{"formula": "Ni6AlGe", "sg": "P4/mmm", "xc": "r²SCAN", "colour CIELAB (L*)": 86, "colour CIELAB (a*)": -3, "colour CIELAB (b*)": 5, "colour CIELAB (C*)": 6}
{"formula": "Li23Sr6", "sg": "No. 225", "xc": "r²SCAN", "colour CIELAB (L*)": 94, "colour CIELAB (a*)": 3, "colour CIELAB (b*)": 1, "colour CIELAB (C*)": 3}
{"formula": "Hf2Ni2Sn", "sg": "No. 65", "xc": "r²SCAN", "colour CIELAB (L*)": 73, "colour CIELAB (a*)": -1, "colour CIELAB (b*)": -3, "colour CIELAB (C*)": 3}
{"formula": "Hf2Rh3Zn", "sg": "No. 164", "xc": "r²SCAN", "colour CIELAB (L*)": 69, "colour CIELAB (a*)": 4, "colour CIELAB (b*)": 0.00, "colour CIELAB (C*)": 4}
{"formula": "ZnGa6Sn", "sg": "No. 123", "xc": "r²SCAN", "colour CIELAB (L*)": 97, "colour CIELAB (a*)": 0.00, "colour CIELAB (b*)": 0.00, "colour CIELAB (C*)": 0.00}
{"formula": "GdHg", "sg": "No. 221", "xc": "r²SCAN", "colour CIELAB (L*)": 78, "colour CIELAB (a*)": 2, "colour CIELAB (b*)": 7, "colour CIELAB (C*)": 7}
{"formula": "ScZrAl", "sg": "No. 129", "xc": "r²SCAN", "colour CIELAB (L*)": 78, "colour CIELAB (a*)": -1, "colour CIELAB (b*)": 5, "colour CIELAB (C*)": 5}
{"formula": "Ag3Zn13", "sg": "Amm2", "xc": "r²SCAN", "colour CIELAB (L*)": 95, "colour CIELAB (a*)": -1, "colour CIELAB (b*)": 3, "colour CIELAB (C*)": 3}